- Fm-3m Ag(111) on P63/mmc ScAl3C3(0001): r²SCAN+rVV10 with HSE06 band edges (remark: this method failed a lab check: a barrier's change between two metals on one substrate) φ<sub>Bn</sub> 0.930 eV, φ<sub>Bp</sub> -0.201 eV
- monoclinic Zn<sub>2</sub>Ge<sub>2</sub>AsP<sub>3</sub>(210) slab in C2, monoclinic: DFT (r2SCAN) surface energy γ 0.9 J m-2
- cubic Al<sub>2</sub>IrRh in Fm-3m, cubic: DFT (r2SCAN) D(E<sub>F</sub>) with spin-orbit interaction 0.30 per eV per atom, atomisation energy per atom including spin-orbit effects 5.80 eV atom⁻¹
- tetragonal GaHg<sub>2</sub>CuTe<sub>4</sub>(110) slab in I-4, tetragonal, terminated by Te over HgGa: r²SCAN+rVV10 workfunction 3.9 eV